Simulation summary

| Compound | Symmetry | System | Theory | Pair association energy (negative favors association) [eV] |
|---|---|---|---|---|
| Mg2Zn5CdSe8 | P1 | close pair | r²SCAN | -0.059 |